formula	space group	case	expt.	functional	result
Au2PdZn2	R-3m	at a pressure of 1.5 GPa	-	vdW-DF-cx	calculated bandgap energy 0.00 eV
VPt5	Cmmm	on the lattice of TiPt5	-	SevenNet-0 (machine-learned potential)	softest optical mode frequency at q = 0 (negative if unstable) 49.19 cm-1
S2Se4V3	P-6m2	-	-	r²SCAN+rVV10	mean Bader effective charge QB of V 1.41 e; mean Bader effective charge QB of Se -0.67 e; mean Bader effective charge QB of S -0.78 e
wurtzite CdS	P63mc	at a pressure of 6 GPa	CdS (hexagonal, P63mc) at ambient pressure: band gap 2.42 eV	DD-r²SCANH	calculated bandgap energy 2.79 eV
cubic BP(110) with a tetragonal ZnSb2O6(100) overlayer	-	-	-	r²SCAN+rVV10	interfacial work of separation 3.83 J/m^2; shortest interatomic distance across the interface 1.44 Å; interface dipole 0.538 eV
GeNa2O3	Cmc21	holes in the valence band	-	HSE06 + SOC	thermopower at 900 K for a doping level of 1e+18 cm⁻³ 853 μV/K; thermopower at 900 K for a doping level of 1e+19 cm⁻³ 655 μV/K; thermopower at 900 K for a doping level of 1e+20 cm⁻³ 456 μV/K; thermopower at 900 K for a doping level of 1e+21 cm⁻³ 258 μV/K
avogadrite (BF4K)	-	-	-	r2SCAN meta-GGA	root-mean-square displacement of potassium atoms along a at 298 K 0.139 Å; root-mean-square displacement of potassium atoms along b at 298 K 0.184 Å; root mean square atomic displacement (K, ∥ c, 298 K) 0.150 Å; root-mean-square displacement of boron atoms along a at 298 K 0.142 Å; root-mean-square displacement of boron atoms along b at 298 K 0.153 Å; root mean square atomic displacement (B, ∥ c, 298 K) 0.135 Å
Ag3ScY2	P4/mmm	-	-	r2SCAN meta-GGA	C11 107 GPa; C12 61.5 GPa; C13 61.5 GPa; C33 113 GPa; C44 35.7 GPa; C66 37.3 GPa